monoclinic Ca1 Se6 Sr5 (C2/m)
functional: r2SCAN+rVV10
vib. entropy (50 K): 55 J/(mol K)
vib. entropy (100 K): 179 J/(mol K)
vib. entropy (200 K): 358 J/(mol K)
vib. entropy (298 K): 472 J/(mol K)
vib. entropy (600 K): 677 J/(mol K)
vib. entropy (1000 K): 829 J/(mol K)

WIr5Ga4 (P4/mmm)
functional: r2SCAN
energy above hull (E_hull): 66 meV per atom
cohesive energy: 5.89 eV/atom
electronic density of states at the Fermi level N(EF): 0.34 per eV per atom
unenhanced Sommerfeld coefficient γ: 7.9 mJ/(mol K²)
ρ: 16.82 g/cm3
SOC-corrected formation energy: -0.372 eV/atom